First-principles data

When BaSn$_2$O$_3$ in C2/c is calculated with DFT-PBEsol (remark: doubtful), the average electron effective mass is 0.63 m_0. When Li$_2$MgSnCl$_6$ in R3 is calculated with DFT-r2SCAN, the average electron effective mass is 1.20 m_0. We ran DFT-r2SCAN on CeCrHN₂ in No. 123 and found that its average electron effective mass is 0.78 m_0. We ran r2SCAN+rVV10 on KOsH$_2$Br$_8$ in P$\bar{1}$ and found that its average electron effective mass is 11.00 m_0. When N in P42/mnm is calculated with rev-vdW-DF2, the average electron effective mass is 1.34 m_0. When Sr$_2$CaB$_6$O$_{12}$ in R$\bar{3}$ (on the lattice of Ba2CaB6O12) is calculated with DFT-r2SCAN, the average electron effective mass is 0.56 m_0. When Mg$_2$Cd$_2$TeSe$_3$ in C2 is calculated with r2SCAN+rVV10, the average electron effective mass is 0.18 m_0. When MgZn$_2$O$_3$ in P3m1 is calculated with DFT (LDA), the average electron effective mass is 0.22 m_0. When KCuTcCl6 in P-31c is calculated with r2SCAN+rVV10, the average electron effective mass is 6.80 m_0. When HgSnCl$_2$ in R$\bar{3}$m is calculated with r2SCAN+rVV10, the average electron effective mass is 0.47 m_0. When Pb$_2$PtPuO$_6$ in C2/m is calculated with DFT-r2SCAN, the average electron effective mass is 9.80 m_0. When CaThP$_2$ in R$\bar{3}$m is calculated with r2SCAN+rVV10, the average electron effective mass is 0.29 m_0. We ran DFT-r2SCAN on La$_2$TeF$_4$ in R$\bar{3}$m and found that its average electron effective mass is 5.50 m_0. We ran r2SCAN+U on Ca5Mn8O13 in R3m and found that its average electron effective mass is 0.51 m_0. When CaSO$_4$ in I4$_1$/amd is calculated with DFT-r2SCAN, the average electron effective mass is 0.58 m_0. We ran DFT-r2SCAN on KTl$_2$GaF$_6$ in Fm$\bar{3}$m and found that its average electron effective mass is 0.53 m_0.